{"formula": "Zn5MnHf6", "sg": "Immm", "xc": "r2SCAN+rVV10", "unit cell volume (Z = 2) [Å³]": 410.9}
{"formula": "SrMgAl3", "sg": "I-4m2", "xc": "PBEsol", "unit cell volume [Å³]": 230.6, "number of atoms in the cell": 10}
{"formula": "MnAgSe2", "sg": "I-42d", "xc": "MACE-MPA-0 (machine-learned potential)", "remark": "not the ground state", "unit cell volume (Z = 4) [Å³]": 412.3}
{"formula": "MoWS2Te2", "sg": "Cm", "xc": "PBE+D3(BJ)", "unit cell volume [Å³]": 245.7, "number of formula units Z": 2}
{"formula": "Zr2Fe8Co13B6", "sg": "Fm-3m", "xc": "PBE", "unit cell volume (Z = 4) [Å³]": 1204}
{"formula": "RhSi3P2", "sg": "P1", "xc": "r2SCAN", "unit cell volume [Å³]": 199.3, "number of formula units Z": 2}
{"formula": "Hg3CdZnSTe4", "sg": "Cm", "xc": "HISS+SOC", "unit cell volume [Å³]": 622.7, "number of formula units Z": 2}
{"formula": "tungsten tetraboride (WB4)", "sg": "P6_3/mmc", "xc": "vdW-DF-cx", "unit cell volume (Z = 2) [Å³]": 82.70}
{"formula": "InAl2P3", "sg": "Imm2", "xc": "r2SCAN", "unit cell volume [Å³]": 264.5, "number of atoms in the cell": 12}
{"formula": "TaGaTe4", "sg": "Cmc2_1", "xc": "HSE06+D3", "unit cell volume (Z = 4) [Å³]": 614.2}
{"formula": "Cu2RbCsF8", "sg": "I-4", "xc": "r2SCAN", "unit cell volume [Å³]": 393.8, "number of formula units Z": 2, "volume per atom [Å³]": 16.41}
{"formula": "L12 Pb3La", "sg": "Pm-3m", "xc": "SevenNet-0 (machine-learned potential)", "unit cell volume (4 atoms) [Å³]": 123.3, "volume per atom [Å³]": 30.82}
{"formula": "Sn4Cu", "sg": "Ccce", "xc": "PET-MAD-S 1.6 (machine-learned potential)", "remark": "doubtful", "unit cell volume (Z = 4) [Å³]": 498.6, "volume per atom [Å³]": 24.93}
{"formula": "KMn2P2", "sg": "I4/mmm", "xc": "r2SCAN+rVV10", "unit cell volume (10 atoms) [Å³]": 202.7}
{"formula": "1T-hafnium disulfide", "xc": "vdW-DF3-opt2", "unit cell volume (Z = 1) [Å³]": 65.60}
{"formula": "wolframite-type scandium tantalate", "xc": "r2SCAN", "unit cell volume [Å³]": 139.7, "number of atoms in the cell": 12}
{"formula": "Bi2Te2S", "sg": "C2/m", "xc": "HSE06+D3(BJ)", "unit cell volume [Å³]": 295.1, "number of atoms in the cell": 10}
{"formula": "ZnCuSr", "sg": "C2/m", "xc": "r2SCAN", "unit cell volume (Z = 4) [Å³]": 271.6, "volume per atom [Å³]": 22.63}
{"formula": "Sm2GeO5", "sg": "Pnma", "xc": "r2SCAN", "unit cell volume (32 atoms) [Å³]": 445.4, "volume per atom [Å³]": 13.92}
{"formula": "InGa2BN4", "sg": "P3m1", "xc": "PET-MAD-S 1.6 (machine-learned potential)", "unit cell volume (Z = 1) [Å³]": 88.31}
{"formula": "zinc iodate (Zn(IO3)2)", "sg": "Pa-3", "xc": "r2SCAN", "unit cell volume [Å³]": 609.1, "number of atoms in the cell": 36}
{"formula": "ZrTiO4", "sg": "P2/c", "xc": "PBEsol", "unit cell volume [Å³]": 153.3, "number of atoms in the cell": 12, "volume per atom [Å³]": 12.78}
{"formula": "PdNi3", "sg": "Pmmm", "xc": "PBEsol", "unit cell volume [Å³]": 46.11, "number of atoms in the cell": 4}
{"formula": "4H-tin disulfide", "xc": "rev-vdW-DF2", "unit cell volume [Å³]": 138.4, "number of atoms in the cell": 6, "volume per atom [Å³]": 23.07}